Computed values

GGA-PBEsol run on HgTi2Si2N5 in R-3m finished: unit cell volume (hexagonal axes) = 350.4 Å³, number of formula units Z = 3, volume per atom = 11.68 Å³
r²SCAN+D3(BJ) run on Ti2PdS6 in P-1 finished: unit cell volume (Z = 1) = 171.8 Å³
SCAN+rVV10 run on CuGa3As2Te2 in P-4m2 finished: unit cell volume = 196.8 Å³, number of atoms in the cell = 8, volume per atom = 24.59 Å³
r²SCAN run on AuP3 in Pmmn finished: unit cell volume (8 atoms) = 155.1 Å³
r²SCAN+rVV10 run on strontium zincate (SrZnO2) in Pnma finished: unit cell volume = 217.4 Å³, number of formula units Z = 4, volume per atom = 13.59 Å³
r²SCAN+rVV10 run on MnSnI4 in C2/m finished: unit cell volume = 448.0 Å³, number of formula units Z = 2
r²SCAN run on Ni9Ge4B2 in I-42m finished: unit cell volume = 326.1 Å³, number of formula units Z = 2, volume per atom = 10.87 Å³
r²SCAN run on Ni2GaAs in Pmc2_1 finished: unit cell volume (8 atoms) = 107.6 Å³
r²SCAN+D3(BJ) run on WSTe in R3m finished: unit cell volume (hexagonal axes, Z = 3) = 192.4 Å³
GGA-PBEsol run on MnFe3PtPd in Pmm2 (remark: doubtful) finished: unit cell volume = 74.93 Å³, number of formula units Z = 1
vdW-DF-C09 run on ordered MgS0.2Se0.8 in I4/mmm finished: unit cell volume (20 atoms) = 401.8 Å³, volume per atom = 20.09 Å³
r²SCAN run on Ca3Lu2Ni2 in Cmmm finished: unit cell volume (14 atoms) = 394.5 Å³
GGA-PBE run on Cd3HgS3Se in P3m1 finished: unit cell volume = 217.9 Å³, number of formula units Z = 1
r²SCAN+rVV10 run on 2H-tungsten sulfide selenide finished: unit cell volume (6 atoms) = 115.8 Å³
r²SCAN run on Hf6Ga2B in P4/mmm finished: unit cell volume = 171.6 Å³, number of atoms in the cell = 9
rev-vdW-DF2 run on SnHf2CGe2 in P3m1 finished: unit cell volume = 128.2 Å³, number of formula units Z = 1
r²SCAN run on ScHf2Pd4Si4 in Immm finished: unit cell volume (22 atoms) = 353.3 Å³, volume per atom = 16.06 Å³
r²SCAN run on EuAgBi in P63/mmc finished: unit cell volume (Z = 2) = 171.8 Å³
PW91 run on Co in Fm-3m finished: unit cell volume (4 atoms) = 43.49 Å³
PBE+U run on Ba2GdMoO6 in P-1 finished: unit cell volume = 155.2 Å³, number of formula units Z = 1
r²SCAN+D4 run on AgICl4 in Ibam finished: unit cell volume = 655.4 Å³, number of formula units Z = 4
MS0 run on barium bismuth oxide (BaBiO3) in R3 finished: unit cell volume (hexagonal axes) = 549.3 Å³, number of formula units Z = 6
GGA-PBEsol run on LiAg4Cl5 in I4/m finished: unit cell volume (20 atoms) = 393.3 Å³
r²SCAN+rVV10 run on K2AuTaSe4 in Fddd finished: unit cell volume = 1879 Å³, number of formula units Z = 8